DFT results

r²SCAN+U+rVV10 run on Ba2FeCl6 (space group P2_1/c) finished: unit-cell volume = 489.8 Å³, number of atoms in the cell = 18
SCAN+rVV10 run on cooperite (PtS) finished: unit cell volume = 72.22 Å³, number of atoms in the cell = 4, volume per atom = 18.06 Å³
r2SCAN meta-GGA run on ZnAl2O4 spinel (space group Fd-3m) finished: cell volume (Z = 8) = 527.6 Å³
HSE06 hybrid DFT run on β-Ga2Se3 (space group Cc) finished: cell volume V (Z = 4) = 513.2 Å³
r2SCAN meta-GGA run on A15 Cr3Pt (space group Pm-3n) finished: unit-cell volume (Z = 2) = 99.70 Å³
r2SCAN meta-GGA run on AgGaSi2As4 (space group I-4) finished: volume of the unit cell (Z = 2) = 357.0 Å³
DFT (PBEsol) run on TiAl (space group I4_1/amd) finished: cell volume V (Z = 4) = 127.6 Å³
HSE06+D3 run on MgGa2S4 (space group C2/c) finished: cell volume (Z = 12) = 1685 Å³
r2SCAN meta-GGA run on ZnAlAsS (space group Pmn2_1) finished: unit cell volume (Z = 2) = 169.5 Å³, volume per atom = 21.19 Å³
DFT (PBEsol) run on HgZnS2 (space group P3m1) finished: unit cell volume = 88.80 Å³, number of formula units Z = 1
HSE06 hybrid DFT run on ScTiNi4Al2 (space group P4/mmm) finished: unit-cell volume (8 atoms) = 104.4 Å³
r2SCAN meta-GGA run on antiperovskite Ca3SnO (space group Pm-3m) finished: volume of the conventional unit cell = 112.4 Å³, number of atoms in the cell = 5, volume per atom = 22.49 Å³